Crystal, Space group, Theory, "Cell volume (hexagonal axes, Z = 3) [Å³]"
CdBe3Se3Te, "R3m, #160", SevenNet-l3i5 (machine-learned potential), 527.1